Computed values

Crystal & Symmetry & System & Functional & Remark & Result & observed \\
\hline
C2CaRu2 & Fddd & - & PBEsol+DMFT & - & electronic heat capacity coefficient γ 2.250 mJ/(mol K²) & - \\
AlAuTiZn & P2/m & - & PBEsol+DMFT & - & electronic heat capacity coefficient γ 6.108 mJ/(mol K²) & - \\
ordered AgGa0.5Al0.5 & Pmm2 & - & r²SCAN & - & energy above hull 37 meV/atom; cohesive energy 3.05 eV/atom; states at Fermi level 0.25 per eV per atom; unenhanced Sommerfeld coefficient 1.16 mJ/(mol K²); density 7.82 g/cm³ & - \\
NPt2Y6 & P21/c & - & r²SCAN & - & energy above hull 24 meV/atom; cohesive energy 5.62 eV/atom; states at Fermi level 1.00 per eV per atom; unenhanced Sommerfeld coefficient 21.24 mJ/(mol K²); density 7.18 g/cm³; formation energy with spin-orbit coupling -1.078 eV/atom & - \\
Mg5Pd6Y & P2/m & - & r²SCAN & - & energy above hull 24 meV/atom; cohesive energy 3.83 eV/atom; states at Fermi level 0.41 per eV per atom; unenhanced Sommerfeld coefficient 11.5 mJ/(mol K²); density 7.00 g/cm³ & - \\
CuPd6Y & P4/mmm & - & r²SCAN & - & energy above hull 38 meV/atom; cohesive energy 4.52 eV/atom; states at Fermi level 0.89 per eV per atom; unenhanced Sommerfeld coefficient 16.88 mJ/(mol K²); density 10.44 g/cm³ & - \\
La3RhIn & C2/m & - & r²SCAN & - & energy above hull 74 meV/atom; cohesive energy 4.49 eV/atom; states at Fermi level 0.87 per eV per atom; unenhanced Sommerfeld coefficient 10.30 mJ/(mol K²); density 6.73 g/cm³ & - \\
LiCAF (LiCaAlF6) & P-31c & - & r2SCAN, quasi-harmonic to first order, at constant pressure, with the electrons' part, if any & - & heat capacity at constant pressure at 300 K by r2SCAN 181.8 J/(mol K) & LiCaAlF6 (P-31c): heat capacity = 176 J/(mol K) (single crystal, Cr-doped) \\
Hg2Na3O6Pd & C2/m & - & r²SCAN & - & energy above hull 72 meV/atom; cohesive energy 3.02 eV/atom; states at Fermi level 0.17 per eV per atom; unenhanced Sommerfeld coefficient 4.8 mJ/(mol K²); density 7.30 g/cm³; formation energy with spin-orbit coupling -0.910 eV/atom & - \\
CuIr4La2Sb3 & P-4m2 & - & r²SCAN & - & energy above hull 19 meV/atom; cohesive energy 5.47 eV/atom; states at Fermi level 0.31 per eV per atom; unenhanced Sommerfeld coefficient 7.3 mJ/(mol K²); density 11.81 g/cm³; formation energy with spin-orbit coupling -0.661 eV/atom & - \\
FeTa2V3 & R-3m & - & r²SCAN & - & energy above hull 0.0 meV/atom; cohesive energy 5.91 eV/atom; states at Fermi level 0.79 per eV per atom; unenhanced Sommerfeld coefficient 11.22 mJ/(mol K²); density 10.94 g/cm³; formation energy with spin-orbit coupling -0.151 eV/atom & - \\
In2MgPt & Cmcm & - & r²SCAN & - & energy above hull 14 meV/atom; cohesive energy 3.59 eV/atom; states at Fermi level 0.35 per eV per atom; unenhanced Sommerfeld coefficient 3.28 mJ/(mol K²); density 9.00 g/cm³; formation energy with spin-orbit coupling -0.531 eV/atom & - \\
vanadium fluorophosphate (V(PO4)F) & C2/c & - & r2SCAN+rVV10, quasi-harmonic to first order, at constant pressure, with the electrons' part, if any & - & heat capacity at constant pressure at 300 K by r2SCAN 116.2 J/(mol K) & - \\
ordered AgIn0.5Al0.5Te2 & I-4 & - & r2SCAN+rVV10, harmonic, at constant volume & - & harmonic heat capacity at 298 K by r2SCAN 95.6 J/(mol K) & - \\
MgSe2 & Pnnm & - & r2SCAN+rVV10, harmonic, at constant volume & - & harmonic heat capacity at 298 K by r2SCAN 69.9 J/(mol K) & - \\
Mg4Sc5Zn2 & Pbam & - & r²SCAN & - & energy above hull 22 meV/atom; cohesive energy 2.87 eV/atom; states at Fermi level 0.87 per eV per atom; unenhanced Sommerfeld coefficient 22.4 mJ/(mol K²); density 3.16 g/cm³ & - \\
amorphous Bi16Nb15Te69 oxide & - & - & r2SCAN+rVV10 & a learned potential made the glass & vibrational entropy at 300 K 2.95 k_B per atom; zero-point energy 61.0 meV/atom & - \\
lithium iron hydroxyphosphate (LiFe(PO4)(OH)) & P-1 & - & r2SCAN+U & - & isochoric heat capacity (50 K) 12.6 J/(mol K); isochoric heat capacity (100 K) 47.7 J/(mol K); isochoric heat capacity (200 K) 105.3 J/(mol K); isochoric heat capacity (298 K) 140.4 J/(mol K); isochoric heat capacity (600 K) 187.2 J/(mol K); isochoric heat capacity (1000 K) 206.1 J/(mol K) & - \\
CaNpO6Rb2 & Fm-3m & - & r²SCAN & - & energy above hull 90 meV/atom; cohesive energy 4.97 eV/atom; states at Fermi level 0.91 per eV per atom; unenhanced Sommerfeld coefficient 21.4 mJ/(mol K²); density 5.55 g/cm³; formation energy with spin-orbit coupling -2.540 eV/atom & - \\
Y2RhAuIn4 & Amm2 & - & r²SCAN & - & energy above hull 33 meV/atom; cohesive energy 4.04 eV/atom; states at Fermi level 0.38 per eV per atom; unenhanced Sommerfeld coefficient 7.12 mJ/(mol K²); density 8.75 g/cm³; formation energy with spin-orbit coupling -0.712 eV/atom & - \\
PdTa4 & Fmmm & (001) slab, 11.1 Å film & PBEsol+DMFT & - & electronic heat capacity coefficient γ 11.280 mJ/(mol K²) & - \\
S3SeVZr & Pm & -0.75% uniaxial strain along [010] & PBEsol+DMFT & - & electronic heat capacity coefficient γ 23.970 mJ/(mol K²) & - \\
HfNbSe2Te2 & C2/m & -0.5% biaxial strain in the (100) plane & PBEsol+DMFT & - & electronic heat capacity coefficient γ 8.532 mJ/(mol K²) & - \\
L10 CoPt & P4/mmm & +1.5% biaxial strain in the (001) plane & PBEsol+DMFT & - & electronic heat capacity coefficient γ 40.44 mJ/(mol K²) & - \\
Al2WN4 & I-42d & - & r2SCAN, quasi-harmonic to first order, at constant pressure, with the electrons' part, if any & - & heat capacity at constant pressure at 300 K by r2SCAN 112.7 J/(mol K) & - \\
Hf5Co4Zn & P4/mmm & - & r²SCAN & - & energy above hull 10 meV/atom; cohesive energy 5.59 eV/atom; states at Fermi level 0.40 per eV per atom; unenhanced Sommerfeld coefficient 9.3 mJ/(mol K²); density 12.17 g/cm³; formation energy with spin-orbit coupling -0.376 eV/atom & - \\
AlY2Zn2 & P4/mbm & - & r²SCAN & - & energy above hull 31 meV/atom; cohesive energy 3.39 eV/atom; states at Fermi level 0.90 per eV per atom; unenhanced Sommerfeld coefficient 10.55 mJ/(mol K²); density 5.16 g/cm³ & - \\
GeSnTb & Cmcm & - & r²SCAN & 4f levels left out & energy above hull 0.0 meV/atom; states at Fermi level 0.40 per eV per atom; unenhanced Sommerfeld coefficient 2.82 mJ/(mol K²); density 8.12 g/cm³; formation energy with spin-orbit coupling -0.697 eV/atom & - \\
BiCa2MgN & P4/mmm & - & r²SCAN & - & entropy at 298.15 K 150.65 J/(mol K) & - \\
Sc3GeTe2 & C2/c & - & r²SCAN & - & energy above hull 18 meV/atom; cohesive energy 4.66 eV/atom; states at Fermi level 0.40 per eV per atom; unenhanced Sommerfeld coefficient 5.64 mJ/(mol K²); density 5.33 g/cm³; formation energy with spin-orbit coupling -1.238 eV/atom & - \\
Nb4VW3 & Pmmn & - & r²SCAN & - & energy above hull 44 meV/atom; cohesive energy 6.80 eV/atom; states at Fermi level 0.88 per eV per atom; unenhanced Sommerfeld coefficient 16.64 mJ/(mol K²); density 12.22 g/cm³; formation energy with spin-orbit coupling -0.006 eV/atom & - \\
antiperovskite InNPr3 & - & - & r2SCAN+rVV10 & - & energy above hull 0.0 meV/atom; states at Fermi level 0.35 per eV per atom; unenhanced Sommerfeld coefficient 4.15 mJ/(mol K²); density 7.07 g/cm³ & - \\